Simulation summary

According to DFT-r2SCAN, TlAl3S5 [C2/m] has a unit cell volume of 706.0 Å³ and a number of formula units Z of 4.
According to HSE06+D3(BJ), orthorhombic Nb2 Se8 Ta1 W1 [No. 25] has a unit cell volume (Z = 1) of 241.8 Å³.